First-principles data

1. Sr-Ir-Al compound Sr<sub>2</sub>Ir<sub>2</sub>Al (C2/c): r²SCAN average volume per atom 23.1 A^3/atom